DFT-LDA predicts that a (11-20)-oriented surface of hexagonal LaNi5 (lanthanum pentanickel) in P6/mmm, #191 has a surface energy of 2.19 J/m2.
G0W0 with spin-orbit coupling gives orthorhombic CdZn4Se4S in Imm2, #44 a calculated band gap of 2.53 eV.
r²SCAN+rVV10 predicts that triclinic C12H9BrCl3NO in P-1, #2 has an electrons per atom (filled shells, N 2p) of 4.0, a band centre from the valence band top (filled shells, N 2p) of -5.70 eV, an electrons per atom (filled shells, Br 4p) of 5.0, a band centre from the valence band top (filled shells, Br 4p) of -2.50 eV, an electrons per atom (filled shells, Cl 3p) of 5.0 and a band centre from the valence band top (filled shells, Cl 3p) of -3.64 eV.
DFT (PBEsol) gives rhombohedral Mg2ScTaO6 in R3, #146 a volume of 10.9 Å³/atom.